First-principles data

Ni3IrSi4 (P21/m)
functional: DFT-r2SCAN
magnetic moment per atom: 0.00 μB per atom

V3Rh on a ZnO(10-10) substrate
functional: DFT-r2SCAN
interfacial energy γ: 1.34 J m-2

perovskite BaZrS3 (Pnma), holes
functional: r2SCAN with spin–orbit coupling
remark: The undoped crystal's own electrons and holes change the coefficient by 10 μV/K or more up to 10¹⁸ per cm³ at 900 K, and the second set's often at heavier doping and lower temperature too. Those values hang on the gap, and on giving electrons and holes the same relaxation time. r2SCAN usually makes a gap too narrow. HSE06 gives these bands a gap of 1.75 eV
thermopower S with 1e+18 carriers/cm³ at 300 K: 639 μV K⁻¹
thermopower S with 1e+19 carriers/cm³ at 300 K: 445 μV K⁻¹
thermopower S with 1e+20 carriers/cm³ at 300 K: 271 μV K⁻¹
thermopower S with 1e+21 carriers/cm³ at 300 K: 119 μV K⁻¹

Rb2ThMo3O12 (rubidium thorium molybdenum oxide) (No. 15)
functional: DFT-r2SCAN
static ε_r: 9.4

ScTaB4 (P6/mmm)
functional: DFT-r2SCAN
Sc-3d N(E_F) per eV per Sc atom: 0.22
Ta-5d N(E_F) per eV per Ta atom: 0.35
B-2p N(E_F) per eV per B atom: 0.052

SiNCl (Pca21)
functional: optB86b-vdW
ρ_calc: 2.43 g/cm^3
formation energy ΔE_cp relative to the most competing phases: -11 meV per atom

intermetallic TaZnTl2 (No. 123)
functional: DFT-r2SCAN
average volume per atom: 20.1 Å³ per atom

Ca2NI (No. 194), La replacing Ca (La_Ca), sublattice concentration 1/16
functional: r2SCAN+D3(BJ)-ATM
substitution energy E_sub: 0.45 eV

TeSe4 (Cc), (001) surface
functional: r2SCAN+rVV10
remark: may be polar
surface energy: 0.30 J m-2

Cu(111) [Fm-3m] on top of Ga2O3(100) [C2/m]
functional: r2SCAN+rVV10
remark: this method failed a lab check: work of separation
work per unit area to separate the interface into two free surfaces: 0.818 J m-2

Sr4CuRu3O12 (strontium copper ruthenium oxide) (No. 139)
functional: r2SCAN+U
DOS at the Fermi level: 0.059 per eV per atom

Ta3Re3O (tantalum rhenium oxide) (No. 227), (311) surface plane
functional: DFT-r2SCAN
surface energy: 2.58 J m-2

C9H11AlO2Se (No. 2)
functional: r2SCAN+rVV10 shifted to the HSE06 gap
long-wavelength index of refraction: 1.73
ion-clamped dielectric constant: 3.01
index of refraction at 589 nm: 1.77
birefringence in the long-wavelength limit: 0.187
birefringence Δn at 589 nm: 0.204
Abbe number V_d: 27

BaFe2O4 (P6322)
functional: r2SCAN+U
ΔE to next VB (same spin): 0.00 eV

NiMnSe2 (nickel manganese selenide) (No. 164), (10-11) surface plane, a half-occupied layer of Ni termination above Se
functional: DFT-r2SCAN
WF: 4.97 eV

Mg3FeO4 (magnesium iron oxide) (No. 12), double counting: following, bands: pbesol, kelvin: 600
functional: PBEsol+DMFT at 600 K with no U on the anions
magnetic-ion contribution to the states at the poorer edge of the DMFT gap (0 if there is no gap or a wide band sets it): 0.00 %